Calculated properties

| Compound | Space group | System | Method | Remark | Result |
|---|---|---|---|---|---|
| AlB2-type NbB2 | P6/mmm | +4.5% shear strain between [1-100] and [11-20] | HSE | - | density of states within about 0.2 eV of the Fermi level 0.275 states/eV per atom; mean Fermi velocity 10.09 10⁵ m/s |
| Na₂Ni₃Cl₈ | R-3m, No. 166 | - | r2SCAN+U | - | energy above hull 20 meV/atom; density 2.97 g/cm³ |
| Ca₄GeTe₅ | I4, No. 79 | - | PET-OMAD-S (machine-learned potential) | - | formation energy -1.32 eV/atom |
| Nb₂IrPtSi₂ | P2₁/c, No. 14 | (2,2) superlattice | GGA-PBEsol | - | formation energy -0.89 eV/atom |
| WC-type RuB | - | - | CHGNet 0.3.0 (machine-learned potential) | - | volume 10.3 Å³/atom |
| MoPt₂Se₂S₃Te | P1, No. 1 | - | MS-B86bl | doubtful | hole mass (harmonic mean over directions) 0.906 m_e |
| GaTe | C2/m, No. 12 | - | r2SCAN+rVV10 | - | exfoliation energy 12.6 meV/Å²; exfoliation energy 66 meV/atom; layer ionisation energy 5.19 eV |
| La₂YPt₂AgIn₃ | Amm2, No. 38 | - | r²SCAN | - | field gradient Vzz (Ag) 3.08 ×10²¹ V/m²; field gradient's asymmetry (Ag) 0.14 |
| melt-quenched amorphous Al-Sc-O-N (cation ratio Al:Sc = 85:15, N/(N+O) = 0.5) | - | - | r2SCAN+rVV10 | a learned potential made the glass; this method failed its lab check; its conductivities tend to be low | Allen-Feldman thermal conductivity (600 K) 1.71 W/(m K) |
| Hf₂Ni₉Te | P4/mmm, No. 123 | - | r²SCAN | - | states at the Fermi level per eV per atom of its element (Hf 5d) 0.12; states at the Fermi level per eV per atom of its element (Ni 3d) 0.37; states at the Fermi level per eV per atom of its element (Te 5s) 0.020; states at the Fermi level per eV per atom of its element (Te 5p) 0.59 |
| Ca₆Mg₂Ir | Fm-3m, No. 225 | - | r²SCAN | - | states at Fermi level with spin-orbit coupling 0.63 per eV per atom; cohesive energy with spin-orbit coupling 2.59 eV/atom |
| Ba₂Cu₂HfS₅ | C2/m, No. 12 | V_S[0] (next to 2 Cu), 30-atom supercell, referenced to the pure elements | r²SCAN | - | formation energy 3.82 eV |
| ScCo₂P₂ | I4/mmm, No. 139 | - | r²SCAN | - | magnetic moment 0.00 μB/atom |
| Cs₃TlU₂Te₆ | C2/m, No. 12 | - | r2SCAN+rVV10 | - | volume 41.2 Å³/atom |
| Ru₂B₃ | P6₃/mmc, No. 194 | Ga_B (6-fold site), 1 out of 24 | optB86b-vdW | - | density of states within about 0.4 eV of the Fermi level 0.253 states/eV per atom |
| ZrV₃C | Pnma, No. 62 | - | r²SCAN | - | resistivity times mean free path along worst axis 28.7 ×10⁻¹⁶ Ω m² |
| BaGa₃Si | I4mm, No. 107 | - | GGA-PBEsol | without LO-TO splitting | highest zone-center phonon 305 cm-1 |
| RbPbBr₂Cl | I4/mcm, No. 140 | - | r2SCAN+rVV10 | - | quadrupole coupling size (Cl) 16.5 MHz; highest NQR line (Cl) 8.26 MHz |
| Gd₂Ag₂TeSe₃ | Cm, No. 8 | - | r2SCAN+rVV10 | - | nearest neighbours (Ag–Se) 2.75 Å; nearest neighbours (Ag–Te) 2.79 Å; nearest neighbours (Gd–Se) 2.85 Å |
| Cmcm ScSi(010) on I-42d CuAlSe2(110) | - | - | r2SCAN+rVV10 | - | shortest distance across 2.24 Å; interface dipole -2.10 eV |
| Ca3CuSi3 | C2/m | - | r²SCAN | - | nearest neighbours (Si–Si) 2.42 Å; nearest neighbours (Cu–Si) 2.51 Å; nearest neighbours (Ca–Si) 3.00 Å |
| Ba₂Pd₃P₃ | Immm, No. 71 | - | GGA-PBEsol | - | volume 20.0 Å³/atom |
| TaIr2Zn | I4/mmm | (112) surface | r²SCAN | - | work function 4.74 eV |
| Rb₂K₂CdSb₂ | R-3m, No. 166 | - | r2SCAN+rVV10 | - | theoretical band gap 1.04 eV |
| NiPd₃Cu₄ | P4/mmm, No. 123 | - | r²SCAN | - | mean interband ε2 from 800 to 2500 nm 35 |
| Ga₂GeTe₄ | I-4, No. 82 | - | r2SCAN+rVV10 | - | field gradient Vzz (Ge) 1.61 ×10²¹ V/m²; field gradient's asymmetry (Ge) 0.00; quadrupole coupling size (Ge) 7.62 MHz; highest NQR line (Ge) 1.27 MHz; field gradient Vzz (Te) -25.8 ×10²¹ V/m²; field gradient's asymmetry (Te) 0.59 |
| Ag₃NbSe₂S₂ | Cmm2, No. 35 | Pm_Ag, 4c site (0.25, 0.25, 0.5) | r2SCAN+rVV10 with HSE06 band edges | further charges may be stable; 4f levels left out | transition level above valence band (+2/+1) 0.54 eV; transition level below conduction band (+2/+1) 1.74 eV; transition level above valence band (+1/0) 1.27 eV; transition level below conduction band (+1/0) 1.02 eV |
| Ca₂YAgAu₂In₃ | Amm2, No. 38 | - | r²SCAN | - | width of hyperbolic range 0.00 eV; mean interband ε2 from 800 to 2500 nm 33 |
| Sr₃CaO₄ | Pm-3m, No. 221 | temperature: 300 | Boltzmann equation in r2SCAN | - | mean width of the phonons, as a share of their frequency, at 300 K by the Boltzmann equation in r2SCAN 19.80 % |
| C₁₅H₁₀MnO₇ | C2/c, No. 15 | - | r2SCAN+rVV10 | - | nearest neighbours (H–O) 0.97 Å; nearest neighbours (H–C) 1.08 Å; nearest neighbours (C–O) 1.22 Å; nearest neighbours (C–C) 1.38 Å; nearest neighbours (Mn–O) 2.13 Å |
| La₂ONBr | I-4m2, No. 119 | - | HSE | - | theoretical least direct gap 3.12 eV; theoretical band gap with spin-orbit coupling 2.38 eV; density 5.52 g/cm³; energy above competing phases 12 meV/atom |
| BaAgB3S6 | Cc | - | r²SCAN | signs depend on the cell's orientation | ions' part of the Pockels coefficient (r33) -3.14 pm/V; ions' part of the Pockels coefficient (r11) -0.15 pm/V; ions' part of the Pockels coefficient (r62) -0.18 pm/V; ions' part of the Pockels coefficient (r21) 0.01 pm/V; ions' part of the Pockels coefficient (r51) 0.79 pm/V; ions' part of the Pockels coefficient (r23) 0.46 pm/V |